Simulation summary

TiVW<sub>2</sub>N<sub>4</sub> [Amm2] was studied in PET-OMAD-S (machine-learned potential), where its cell volume V (Z = 2) equals 151.7 Å³.
KGd5S6 [C2/m] was studied in DFT-r2SCAN, where its cell volume V equals 546.7 Å³ and its number of formula units Z equals 2.
Ge3Sn3Se5Te [C2/m] was studied in PET-OMAD-S (machine-learned potential), where its cell volume V equals 592.7 Å³ and its number of formula units Z equals 2.
Rb<sub>2</sub>TaNiSe<sub>4</sub> [Fddd] was studied in r2SCAN+rVV10, where its cell volume V (Z = 8) equals 1908 Å³ and its volume per atom equals 29.81 Å³.
Within SOGGA, MoW<sub>2</sub>RuCN [Imm2] is found to have a cell volume V (12 atoms) of 141.2 Å³.
Within PET-OMat-S (machine-learned potential), AgAuCdSiSe<sub>4</sub> [I-4] is found to have a cell volume V of 421.4 Å³ and a number of atoms in the cell of 16.
Within r2SCAN+rVV10, K<sub>2</sub>SnGeH<sub>6</sub> [P2<sub>1</sub>/m] is found to have a cell volume V (20 atoms) of 339.2 Å³.
Within mBEEF, TaVGe<sub>2</sub>Si<sub>2</sub> [Amm2] is found to have a cell volume V (12 atoms) of 171.0 Å³.